DFT results

Crystal	Space group	System	Method	Result
RhFeSc2	Fm-3m	double counting: fixed, bands: r2scan, kelvin: 600	r²SCAN+DMFT at 600 K with a fixed double counting	magnetic-ion PDOS normalized to the total DOS at the poorer DMFT gap edge (0 when the gap is absent or determined by a wide band) 0.00 %
PaPoO	P4/nmm	-	r²SCAN+rVV10	size of the spin moment per protactinium atom with spin-orbit interaction included 0.66 Bohr magnetons; total spin moment (SOC included) 0.87 μB per formula unit
Ti2ScN3	Immm	(011) slab, half a layer of Sc termination above N	r2SCAN meta-GGA	perpendicular relaxation of the outermost scandium atoms away from the slab's central plane -0.07 angstrom
Bi2GeO5	Pnma	-	r2SCAN meta-GGA	electron effective mass m* 0.69 m0
CdRb2F4	I4/mmm	(001) slab, 6.9 Å thin film	r2SCAN meta-GGA	CBM depth below vacuum 1.20 eV
interface of ZnCdSe (Zn content 25%) with Cd0.1875Mg0.8125S0.8125Se0.1875 grown on InP(001)	-	-	HSE06 + spin-orbit coupling	electron barrier from Zn0.25Cd0.75Se into Cd0.1875Mg0.8125S0.8125Se0.1875 0.943 eV; hole barrier from Zn0.25Cd0.75Se into Cd0.1875Mg0.8125S0.8125Se0.1875 1.06 eV; computed bandgap of Zn0.25Cd0.75Se 1.51 eV; computed bandgap of Cd0.1875Mg0.8125S0.8125Se0.1875 3.51 eV
AlBa2Te4	P21/m	-	r²SCAN+rVV10	elastic tensor component C44 16.1 GPa; elastic tensor component C55 19.8 GPa; elastic tensor component C66 14.7 GPa; elastic tensor component C15 -10.9 GPa; elastic tensor component C25 0.5 GPa; elastic tensor component C35 6.0 GPa
In2Ba5Sb6	Pbam	-	r²SCAN+rVV10	mean atomic volume 38.0 Å3/atom
tetragonal In2S3(001)/tetragonal Cu2CdSnS4(001) stack	-	-	r²SCAN+rVV10	work of separation W_sep 0.61 J/m2; shortest film–substrate distance 2.40 angstrom; interface dipole (ID) 0.20 eV
Al5Cu6La	Fddd	-	r2SCAN meta-GGA	volume-normalised absorption cross-section of a small spherical particle in water over 400–700 nm 12 μm²/μm³; volume-normalised absorption cross-section of a small spherical particle in water over 700–1350 nm 3.8 μm²/μm³
BiScS2	R-3m	-	r2SCAN meta-GGA	DOS-weighted average of E − EF over occupied S 3p states -3.29 eV
Tl4CdV5O15Cl	P4	-	r2SCAN meta-GGA	elastic tensor component C16 1.8 GPa